First-principles data

AuPdNb₆ in Cmmm, no. 65 | r2SCAN | Nb–Pd nearest-neighbor distance 2.80 Å | first-neighbor distance r(Nb–Nb) 2.82 Å | Nb–Au nearest-neighbor distance 2.83 Å
LaCaSi in Pnma, no. 62 | r2SCAN | Ca–Si nearest-neighbor distance 3.02 Å | La–Si nearest-neighbor distance 3.29 Å
In₃IrY₃Ge₂ in P6̄2m, no. 189 | r2SCAN | Ir–In nearest-neighbor distance 2.79 Å | In–Ge nearest-neighbor distance 2.81 Å | Y–Ir nearest-neighbor distance 2.94 Å
Sn₂Rh₂Ba in P2₁/c, no. 14 | r2SCAN | Rh–Sn nearest-neighbor distance 2.56 Å | Ba–Rh nearest-neighbor distance 3.35 Å
KBS₄O₁₄ in Cc, no. 9 | r2SCAN | S–O nearest-neighbor distance 1.41 Å | B–O nearest-neighbor distance 1.46 Å | K–O nearest-neighbor distance 2.72 Å
In₂Y₅O in Pnma, no. 62 | r2SCAN | Y–O nearest-neighbor distance 2.38 Å | Y–In nearest-neighbor distance 2.99 Å
VSe₃ in P2₁/m, no. 11 | r2SCAN+rVV10 | first-neighbor distance r(Se–Se) 2.29 Å | V–Se nearest-neighbor distance 2.52 Å
MnRu5 in P-62m | r2SCAN | Mn–Ru nearest-neighbor distance 2.64 Å | first-neighbor distance r(Ru–Ru) 2.64 Å
Na3Bi3USe8 in R-3m | r2SCAN+rVV10 | U–Se nearest-neighbor distance 2.86 Å | Bi–Se nearest-neighbor distance 2.94 Å | Na–Se nearest-neighbor distance 3.00 Å
CeBa₂Br₈ in C2/m, no. 12 | r2SCAN+rVV10 | Ce–Br nearest-neighbor distance 2.78 Å | Ba–Br nearest-neighbor distance 3.10 Å
CeTl₂CsF₆ in P2₁/c, no. 14 | r2SCAN+U | Ce–F nearest-neighbor distance 2.30 Å | Tl–F nearest-neighbor distance 2.65 Å | Cs–F nearest-neighbor distance 2.92 Å
LiRbGeBr₄ in P2₁/m, no. 11 | r2SCAN+rVV10 | Li–Br nearest-neighbor distance 2.41 Å | Ge–Br nearest-neighbor distance 2.50 Å | Rb–Br nearest-neighbor distance 3.45 Å
Li₃TeS₃Br in R3m, no. 160 | r2SCAN | Te–S nearest-neighbor distance 2.37 Å | Li–Br nearest-neighbor distance 2.43 Å
SnPd₆Ba₂Ge in C2/m, no. 12 | r2SCAN | Pd–Ge nearest-neighbor distance 2.48 Å | Pd–Sn nearest-neighbor distance 2.65 Å | Ba–Pd nearest-neighbor distance 3.23 Å
RhAcH₆ in R3̄m, no. 166 | r2SCAN | Rh–H nearest-neighbor distance 1.64 Å | Ac–H nearest-neighbor distance 2.66 Å
Ba5Mn3O12F in P63/m | r2SCAN+U | Mn–O nearest-neighbor distance 1.69 Å | Ba–F nearest-neighbor distance 2.58 Å | Ba–O nearest-neighbor distance 2.65 Å
InMg₅Sc₄ in C2/m, no. 12 | r2SCAN | Sc–In nearest-neighbor distance 3.04 Å | Sc–Mg nearest-neighbor distance 3.05 Å | first-neighbor distance r(Mg–Mg) 3.08 Å
ScCoRuSi in F-43m | r2SCAN | Co–Si nearest-neighbor distance 2.57 Å | Sc–Co nearest-neighbor distance 2.57 Å | Sc–Ru nearest-neighbor distance 2.57 Å
ScPdCaO₄ in C2/c, no. 15 | r2SCAN | Pd–O nearest-neighbor distance 2.03 Å | Sc–O nearest-neighbor distance 2.12 Å | Ca–O nearest-neighbor distance 2.27 Å
CrMnMg₃₀O₃₂ in P4/mmm, no. 123 | r2SCAN+U | Mg–O nearest-neighbor distance 1.99 Å | Cr–O nearest-neighbor distance 2.10 Å | Mn–O nearest-neighbor distance 2.16 Å
GaRh₄Mn₃ in I4/mmm, no. 139 | r2SCAN | Mn–Rh nearest-neighbor distance 2.60 Å | Rh–Ga nearest-neighbor distance 2.60 Å
ScMgYSe₄ in Imma, no. 74 | r2SCAN+rVV10 | Mg–Se nearest-neighbor distance 2.56 Å | Sc–Se nearest-neighbor distance 2.71 Å | Y–Se nearest-neighbor distance 2.82 Å
NaNpO(PO4) in C2/c | r2SCAN+U | P–O nearest-neighbor distance 1.54 Å | Np–O nearest-neighbor distance 2.11 Å | Na–O nearest-neighbor distance 2.25 Å
fluorite-type Al₂Cu in Fm3̄m, no. 225 | r2SCAN | Cu–Al nearest-neighbor distance 2.48 Å
ZnCo₂Hf₂ in Immm, no. 71 | r2SCAN | first-neighbor distance r(Co–Co) 2.22 Å | Co–Zn nearest-neighbor distance 2.50 Å | Hf–Co nearest-neighbor distance 2.60 Å
GaPd₉Nb₂ in P4/mmm, no. 123 | r2SCAN | Nb–Pd nearest-neighbor distance 2.72 Å | Pd–Ga nearest-neighbor distance 2.77 Å | first-neighbor distance r(Pd–Pd) 2.77 Å
Sc2ZrZn5 in Amm2 | r2SCAN | Sc–Zn nearest-neighbor distance 2.68 Å | first-neighbor distance r(Zn–Zn) 2.69 Å | Zr–Zn nearest-neighbor distance 2.82 Å
In₅Ir₂Ca in Immm, no. 71 | r2SCAN | Ir–In nearest-neighbor distance 2.62 Å | Ca–Ir nearest-neighbor distance 3.51 Å
UEu₃O₇ in P1̄, no. 2 | r2SCAN | U–O nearest-neighbor distance 1.98 Å | Eu–O nearest-neighbor distance 2.24 Å
PaK₄O₅ in P1̄, no. 2 | r2SCAN | Pa–O nearest-neighbor distance 2.09 Å | K–O nearest-neighbor distance 2.61 Å
TaFeIr2 in P4/mmm | r2SCAN | Fe–Ir nearest-neighbor distance 2.70 Å | Ta–Ir nearest-neighbor distance 2.70 Å
Ga₃Pt₄Sr₂As in P4̄m2, no. 115 | r2SCAN | Pt–Ga nearest-neighbor distance 2.53 Å | Pt–As nearest-neighbor distance 2.54 Å | Sr–Ga nearest-neighbor distance 3.33 Å